Computed values

DFT-PBE predicts that NiO₄W (P2/c, #13) has a net magnetic moment of 0.00 μB per formula unit.
DFT (r2SCAN) gives Au₂In₄Pr (Pnma, #62) (remark: 4f moments left out) a net magnetic moment of 0.00 μB/formula unit.
DFT (LDA) predicts that CrHf₂Ir (P4/mmm, #123) has a net magnetisation per formula unit of 0.81 μ_B.
DFT (r2SCAN) predicts that CrNi2Al (Fm-3m) (remark: another spin order may be lower) has a magnetic moment of 4.29 μB per formula unit.